compound	symmetry	case	functional	result
tetragonal Cu2GeO4	I41/amd	temperature: 300	Boltzmann equation in PET-MAD, on a structure that the potential relaxed and DFT didn't	mean lattice thermal conductivity at 300 K by the Boltzmann equation in a learned potential 13.74 W/(m K); lattice thermal conductivity in its best direction at 300 K by the Boltzmann equation in a learned potential 18.42 W/(m K); lattice thermal conductivity in its worst direction at 300 K by the Boltzmann equation in a learned potential 4.38 W/(m K); ratio of the best direction's lattice thermal conductivity to the worst's at 300 K by the Boltzmann equation in a learned potential 4.20; mean lattice thermal conductivity with one isotope of each element at 300 K by the Boltzmann equation in a learned potential 13.95 W/(m K); mean width of the phonons, as a share of their frequency, at 300 K by the Boltzmann equation in a learned potential 1.32 %
tetragonal CuAu2O4	I41/a	temperature: 300	Boltzmann equation in PET-MAD, on a structure that the potential relaxed and DFT didn't	mean lattice thermal conductivity at 300 K by the Boltzmann equation in a learned potential 20.28 W/(m K); lattice thermal conductivity in its best direction at 300 K by the Boltzmann equation in a learned potential 20.97 W/(m K); lattice thermal conductivity in its worst direction at 300 K by the Boltzmann equation in a learned potential 18.89 W/(m K); ratio of the best direction's lattice thermal conductivity to the worst's at 300 K by the Boltzmann equation in a learned potential 1.11; mean lattice thermal conductivity with one isotope of each element at 300 K by the Boltzmann equation in a learned potential 20.49 W/(m K); mean width of the phonons, as a share of their frequency, at 300 K by the Boltzmann equation in a learned potential 0.68 %
hexagonal Sn2Mo3O8	P63mc	temperature: 300	Boltzmann equation in PET-MAD, on a structure that the potential relaxed and DFT didn't	mean lattice thermal conductivity at 300 K by the Boltzmann equation in a learned potential 5.48 W/(m K); mean lattice thermal conductivity with one isotope of each element at 300 K by the Boltzmann equation in a learned potential 5.68 W/(m K); mean width of the phonons, as a share of their frequency, at 300 K by the Boltzmann equation in a learned potential 1.56 %; share of the lattice thermal conductivity that is tunnelling between modes at 300 K by the Boltzmann equation in a learned potential 4.52 %; share of the heat-carrying phonons' scattering that is by four-phonon collisions at 300 K by the Boltzmann equation in a learned potential 4.3 %; free path beyond which half of the heat is carried at 300 K by the Boltzmann equation in a learned potential 43.3 nm